Simulation summary

formula & space group & functional & result \\
\hline
CdAl$_{4}$P$_{4}$Se & #160 & vdW-DF-cx & volume of the unit cell (hexagonal axes) 667.0 Å³; number of formula units Z 3 \\
In$_{2}$Ge$_{2}$Te$_{5}$ & #11 & r2SCAN+rVV10 & unit-cell volume 1133 Å³; number of formula units Z 4; volume per atom 31.48 Å³ \\
LaCo2SnSi & I4mm & PET-OMat-S (machine-learned potential) & unit cell volume (Z = 2) 184.2 Å³ \\
ZrNb2Si2C5 & R3m & HISS & cell volume (hexagonal axes, 30 atoms) 386.5 Å³ \\
In$_{4}$N$_{2}$PAs & #111 & DFT (PBEsol) & unit cell volume 164.4 Å³; number of atoms in the cell 8 \\
CePtSi & P63/mmc & SevenNet-0 (machine-learned potential) & cell volume 124.2 Å³; number of atoms in the cell 6; volume per atom 20.71 Å³ \\
rock-salt TiN & Fm-3m & GFN1-xTB (tight binding) & volume of the unit cell 73.33 Å³; number of formula units Z 4 \\
CuAl2-type dimanganese boride & - & DFT-LDA & unit cell volume 99.60 Å³; number of atoms in the cell 12 \\
AuPS$_{2}$ & #8 & PET-MAD-S 1.6+D3(BJ) (machine-learned potential) & conventional cell volume (Z = 2) 174.2 Å³ \\
Cs3OBr & P63/mmc & r2SCAN meta-GGA & unit cell volume (10 atoms) 378.8 Å³ \\
ZrSi$_{6}$ & #63 & r2SCAN meta-GGA & conventional cell volume (84 atoms) 1569 Å³ \\
ordered KI$_{0.5}$Br$_{0.5}$ & #123 & SevenNet-0 (machine-learned potential) & unit cell volume 147.0 Å³; number of atoms in the cell 4 \\
C$_{10}$H$_{8}$As$_{3}$O$_{6}$Ta & #5 & r2SCAN+rVV10 & unit-cell volume (Z = 2) 737.4 Å³ \\
CsC$_{7}$Bi$_{3}$ & #7 & r2SCAN meta-GGA & volume of the conventional unit cell (Z = 4) 977.7 Å³ \\
PbAl$_{2}$S$_{4}$ & #97 & r2SCAN meta-GGA & volume of the unit cell 326.6 Å³; number of formula units Z 2 \\
KYCr2O6 & P-6m2 & DFT (PBE) & unit cell volume 117.9 Å³; number of formula units Z 1 \\
Ba$_{2}$ZnSO$_{6}$ & #225 & DFT-LDA & unit-cell volume 458.8 Å³; number of atoms in the cell 40; volume per atom 11.47 Å³ \\
barium orthostannate & #11 & rigid-ion Morse (force field) & unit-cell volume 286.7 Å³; number of atoms in the cell 14 \\
NbNiAl$_{2}$ & #119 & PET-OMat-S (machine-learned potential) & conventional cell volume 118.5 Å³; number of atoms in the cell 8 \\
V$_{15}$F$_{32}$ & #2 & r2SCAN meta-GGA & conventional cell volume (47 atoms) 533.0 Å³ \\
SrCuNiF$_{6}$ & #5 & r2SCAN+U & unit cell volume (18 atoms) 251.8 Å³ \\
ordered CdS$_{0.25}$Te$_{0.75}$ & #215 & DFT-LDA & unit cell volume (8 atoms) 241.3 Å³ \\
Pb$_{5}$SnSe$_{6}$ & #10 & DFT (PBE) & volume of the unit cell (Z = 1) 356.3 Å³; volume per atom 29.69 Å³ \\
ordered CdCl$_{1.5}$Br$_{0.5}$ & #25 & PET-OMat-S+D3(BJ) (machine-learned potential) & conventional cell volume 160.6 Å³; number of atoms in the cell 6 \\